First-principles data

With DFT (r2SCAN), we obtain for monoclinic InGaBr4 in P2/c a conventional cell volume of 854.6 Å³ and a number of formula units Z of 4.
Calculations on tetragonal MgFeRh4Al2 in P4/mmm with DFT (r2SCAN) yield a conventional cell volume (8 atoms) of 108.1 Å³.
With AM05, we obtain for trigonal Cd3Hg3S2Se4 in P3m1 a conventional cell volume of 333.3 Å³ and a number of atoms in the cell of 12.
Calculations on cubic TiCoH6 in F-43m with DFT (PBE) yield a conventional cell volume (Z = 4) of 210.2 Å³.
With DFT (PBEsol), we obtain for CoNiZrTiO6 in R3 a conventional cell volume (hexagonal axes) of 314.5 Å³ and a number of atoms in the cell of 30.
With hybrid DFT (HSE06), we obtain for Cd2Hg2ZnSe3S2 in Cm a conventional cell volume of 529.8 Å³, a number of formula units Z of 2 and a volume per atom of 26.49 Å³.
Calculations on tetragonal TaNiRh in I4mm with DFT (r2SCAN) yield a conventional cell volume (Z = 2) of 84.36 Å³ and a volume per atom of 14.06 Å³.
Calculations on monoclinic Zr2HfNbSe8 in C2/m with rVV10 yield a conventional cell volume of 600.0 Å³ and a number of atoms in the cell of 24.
Calculations on tetragonal Cs2NaAlBrF5 in I4mm with r2SCAN+D3(BJ) yield a conventional cell volume (Z = 2) of 398.8 Å³.
Calculations on orthorhombic Co2PtPd3Ni6 in Pmm2 with MACE-MPA-0 (machine-learned potential) yield a conventional cell volume (12 atoms) of 151.0 Å³.
Calculations on orthorhombic Ti2MoSi6 in C222 with DFT (r2SCAN) yield a conventional cell volume of 246.8 Å³ and a number of formula units Z of 2.
Calculations on NaGaSi in P63/mmc with DFT (PBEsol) yield a conventional cell volume (Z = 2) of 134.0 Å³.
With DFT (PBEsol), we obtain for orthorhombic GeSiCSn in Pmm2 a conventional cell volume (Z = 1) of 71.24 Å³.
Calculations on tetragonal FeCo5Al4 in P4/mmm with DFT (r2SCAN) yield a conventional cell volume of 113.8 Å³ and a number of formula units Z of 1.
Calculations on La6AgGa in I4/mmm with PET-OMat-S (machine-learned potential) yield a conventional cell volume (16 atoms) of 513.0 Å³.
With DFT (r2SCAN), we obtain for monoclinic HfZr2Pd4P4 in Pm a conventional cell volume (11 atoms) of 184.8 Å³.
Calculations on NiIrSbO6 in P42nm with r2SCAN+U yield a conventional cell volume (Z = 2) of 195.3 Å³.
Calculations on orthorhombic SbAl4PAs4 in Imm2 with r2SCAN-L yield a conventional cell volume (20 atoms) of 484.7 Å³ and a volume per atom of 24.23 Å³.
Calculations on hexagonal TiCu2 in P6/mmm with DFT (PBEsol) yield a conventional cell volume of 38.35 Å³ and a number of formula units Z of 1.
Calculations on PtCu2Al4 in C2/m with DFT (LDA) yield a conventional cell volume of 190.8 Å³, a number of atoms in the cell of 14 and a volume per atom of 13.63 Å³.
With DFT (r2SCAN), we obtain for Ba3LaIn4 in P4/mmm a conventional cell volume (8 atoms) of 293.5 Å³.
Calculations on orthorhombic Sc2HfTe4 in Cmmm with SG4 yield a conventional cell volume of 370.3 Å³ and a number of atoms in the cell of 14.
With PET-MAD-S 1.6 (machine-learned potential), we obtain for orthorhombic Ca2ZnBi2 in Ibam a conventional cell volume of 597.2 Å³, a number of formula units Z of 4 and a volume per atom of 29.86 Å³.
With r2SCAN-L, we obtain for trigonal Cr6O in P-31m a conventional cell volume of 75.49 Å³ and a number of atoms in the cell of 7.
With DFT (PBE), we obtain for tetragonal CdHgSe2 in P-4m2 a conventional cell volume of 120.9 Å³ and a number of formula units Z of 1.
Calculations on ordered Hf0.5Zr0.5O2 in P2_1 with MACE-MPA-0 (machine-learned potential) yield a conventional cell volume (12 atoms) of 144.4 Å³.
Calculations on tetragonal Ba3SnO5 in I4/mcm with DFT (r2SCAN) yield a conventional cell volume (36 atoms) of 664.6 Å³.
Calculations on orthorhombic Ca23Hf4SnO32 in Amm2 with r2SCAN0 yield a conventional cell volume (120 atoms) of 1733 Å³ and a volume per atom of 14.44 Å³.
With DFT (PBEsol), we obtain for Al6PAs4Sb in P3m1 a conventional cell volume (12 atoms) of 280.7 Å³ and a volume per atom of 23.39 Å³.
With hybrid DFT (HSE06), we obtain for CsGdS2 in P63/mmc a conventional cell volume of 238.5 Å³ and a number of atoms in the cell of 8.
Calculations on orthorhombic Hf2TiCN2 in Imm2 with DFT (PBE) yield a conventional cell volume (Z = 2) of 136.0 Å³.
With DFT (r2SCAN), we obtain for PdClF in P21/c a conventional cell volume of 227.5 Å³, a number of atoms in the cell of 12 and a volume per atom of 18.96 Å³.